{"formula": "CdZn3O4", "sg": "Pmn21", "xc": "r2SCAN+SOC", "remark": "The undoped crystal's own electrons and holes change the coefficient by 10 μV/K or more up to 10¹⁹ per cm³ at 900 K, and the second set's often at heavier doping and lower temperature too. Those values, of which some even have their sign reversed, hang on the gap, and on giving electrons and holes the same relaxation time. r2SCAN usually makes a gap too narrow. HSE06 gives these bands a gap of 1.98 eV", "undoped thermopower at 600 K with ∇T along a [μV K⁻¹]": -532, "undoped thermopower at 900 K with ∇T along a [μV K⁻¹]": -351, "Seebeck coefficient Sb of the undoped material at 600 K [μV K⁻¹]": -532, "Seebeck coefficient Sb of the undoped material at 900 K [μV K⁻¹]": -349, "intrinsic c-axis thermopower at 600 K [μV K⁻¹]": -564, "intrinsic c-axis thermopower at 900 K [μV K⁻¹]": -366}
{"formula": "monoclinic Bi₃CuS₅", "sg": "C2/m, monoclinic", "xc": "HSE06+SOC", "intrinsic Seebeck coefficient at room temperature [μV K⁻¹]": -101, "intrinsic Seebeck coefficient at 600 K [μV K⁻¹]": -55, "intrinsic Seebeck coefficient at 900 K [μV K⁻¹]": -42}
{"formula": "AgGaSeS", "sg": "I212121", "xc": "r2SCAN+SOC", "remark": "The undoped crystal's own electrons and holes change the coefficient by 10 μV/K or more up to 10¹⁸ per cm³ at 900 K, and the second set's often at heavier doping and lower temperature too. Those values hang on the gap, and on giving electrons and holes the same relaxation time. r2SCAN usually makes a gap too narrow. HSE06 gives these bands a gap of 1.83 eV", "undoped thermopower at 900 K with ∇T along a [μV K⁻¹]": -552, "Seebeck coefficient Sb of the undoped material at 900 K [μV K⁻¹]": -548, "intrinsic c-axis thermopower at 900 K [μV K⁻¹]": -582}
{"formula": "hexagonal AsRb₃", "sg": "P6₃/mmc, hexagonal", "xc": "HSE06+SOC", "intrinsic Seebeck coefficient at room temperature [μV K⁻¹]": -527, "intrinsic Seebeck coefficient at 600 K [μV K⁻¹]": -264, "intrinsic Seebeck coefficient at 900 K [μV K⁻¹]": -191}
{"formula": "Ag2CdO4", "sg": "I41/a", "xc": "r2SCAN+SOC", "remark": "The undoped crystal's own electrons and holes change the coefficient by 10 μV/K or more up to 10¹⁹ per cm³ at 900 K, and the second set's often at heavier doping and lower temperature too. Those values, of which some even have their sign reversed, hang on the gap, and on giving electrons and holes the same relaxation time. r2SCAN usually makes a gap too narrow. HSE06 gives these bands a gap of 2.15 eV; The holes are so heavy that they may hop rather than move in bands, which the calculation assumes", "undoped thermopower at 600 K with ∇T along a [μV K⁻¹]": -522, "undoped thermopower at 900 K with ∇T along a [μV K⁻¹]": -380, "intrinsic c-axis thermopower at 600 K [μV K⁻¹]": -478, "intrinsic c-axis thermopower at 900 K [μV K⁻¹]": -379}
{"formula": "FeGeSe", "sg": "P21/c", "xc": "r2SCAN+SOC", "remark": "The undoped crystal's own electrons and holes change the coefficient by 10 μV/K or more up to 10²⁰ per cm³ at 600 K and up to 10²⁰ at 900 K, and the second set's often at heavier doping and lower temperature too. Those values, of which some even have their sign reversed, hang on the gap, and on giving electrons and holes the same relaxation time. r2SCAN usually makes a gap too narrow", "intrinsic Seebeck coefficient at room temperature [μV K⁻¹]": -306, "intrinsic Seebeck coefficient at 600 K [μV K⁻¹]": -202, "intrinsic Seebeck coefficient at 900 K [μV K⁻¹]": -146}
{"formula": "orthorhombic GeOSr₃", "sg": "Imma, orthorhombic", "xc": "HSE06+SOC", "intrinsic Seebeck coefficient at room temperature [μV K⁻¹]": 4, "intrinsic Seebeck coefficient at 600 K [μV K⁻¹]": 0, "intrinsic Seebeck coefficient at 900 K [μV K⁻¹]": 3}
{"formula": "Mg3Hf2TiN6", "sg": "C2/m", "xc": "r2SCAN+SOC", "remark": "The undoped crystal's own electrons and holes change the coefficient by 10 μV/K or more up to 10¹⁸ per cm³ at 900 K, and the second set's often at heavier doping and lower temperature too. Those values hang on the gap, and on giving electrons and holes the same relaxation time. r2SCAN usually makes a gap too narrow. HSE06 gives these bands a gap of 1.73 eV", "intrinsic Seebeck coefficient at 600 K [μV K⁻¹]": -244, "intrinsic Seebeck coefficient at 900 K [μV K⁻¹]": -174}
{"formula": "orthorhombic NiPTa", "sg": "Pnma, orthorhombic", "xc": "r2SCAN+SOC", "remark": "The undoped crystal's own electrons and holes change the coefficient by 10 μV/K or more up to 10²¹ per cm³ at 300 K, up to 10²¹ at 600 K and up to 10²¹ at 900 K, and the second set's often at heavier doping and lower temperature too. Those values hang on the overlap, and on giving electrons and holes the same relaxation time. r2SCAN can close a real gap. HSE06 gives these bands no gap", "intrinsic c-axis thermopower at room temperature [μV K⁻¹]": 52, "intrinsic c-axis thermopower at 600 K [μV K⁻¹]": 44, "intrinsic c-axis thermopower at 900 K [μV K⁻¹]": 29}
{"formula": "rhombohedral AsCdInS", "sg": "R3m, rhombohedral", "xc": "r2SCAN+SOC", "remark": "The undoped crystal's own electrons and holes change the coefficient by 10 μV/K or more up to 10¹⁸ per cm³ at 600 K and up to 10¹⁹ at 900 K, and the second set's often at heavier doping and lower temperature too. Those values, of which some even have their sign reversed, hang on the gap, and on giving electrons and holes the same relaxation time. r2SCAN usually makes a gap too narrow. HSE06 gives these bands a gap of 0.80 eV", "undoped thermopower at room temperature with ∇T along a [μV K⁻¹]": -349, "undoped thermopower at 600 K with ∇T along a [μV K⁻¹]": -223, "undoped thermopower at 900 K with ∇T along a [μV K⁻¹]": -150, "intrinsic c-axis thermopower at room temperature [μV K⁻¹]": -822, "intrinsic c-axis thermopower at 600 K [μV K⁻¹]": -453, "intrinsic c-axis thermopower at 900 K [μV K⁻¹]": -331}
{"formula": "rhombohedral GeI₂La₂", "sg": "R-3m, rhombohedral", "xc": "HSE06+SOC", "intrinsic Seebeck coefficient at room temperature [μV K⁻¹]": -597, "intrinsic Seebeck coefficient at 600 K [μV K⁻¹]": -336, "intrinsic Seebeck coefficient at 900 K [μV K⁻¹]": -236}
{"formula": "trigonal MgN₂Zn₂", "sg": "P-3m1, trigonal", "xc": "r2SCAN+SOC", "remark": "The undoped crystal's own electrons and holes change the coefficient by 10 μV/K or more up to 10¹⁸ per cm³ at 600 K and up to 10¹⁹ at 900 K, and the second set's often at heavier doping and lower temperature too. Those values, of which some even have their sign reversed, hang on the gap, and on giving electrons and holes the same relaxation time. r2SCAN usually makes a gap too narrow. HSE06 gives these bands a gap of 1.45 eV", "intrinsic Seebeck coefficient at 600 K [μV K⁻¹]": -442, "intrinsic Seebeck coefficient at 900 K [μV K⁻¹]": -287}